Simulation summary

Compound, Space group, Functional, Result
CsOH, P21/m, hybrid DFT (HSE06), calculated minimum direct band gap 5.28 eV; calculated E_gap with SO coupling 5.10 eV
rhombohedral LiTlO (lithium thallium oxide), "R3̄m, #166", r2SCAN+rVV10, calculated minimum direct band gap 2.12 eV; calculated E_gap with SO coupling 1.78 eV
monoclinic TlY(SeO₄)₂, "C2/m, #12", hybrid DFT (HSE06), calculated minimum direct band gap 5.75 eV; calculated E_gap with SO coupling 5.49 eV; calculated min. direct gap (incl. SOC) 5.69 eV
triclinic KSiSe₃, "P1̄, #2", hybrid DFT (HSE06), calculated minimum direct band gap 2.50 eV; calculated E_gap with SO coupling 2.33 eV